r2SCAN+rVV10 gives Fm-3m PbSe(100) on P-3m1 CaMg2N2(0001) a work of separation of 0.713 J/m², a shortest distance across of 2.45 Å and an interface dipole of 0.868 eV. r2SCAN+rVV10 predicts that BaMg2P2 (0001)/BaSe3 (100), fit 2 has a work of separation of 1.08 J/m², a shortest distance across of 2.32 Å and an interface dipole of -1.17 eV.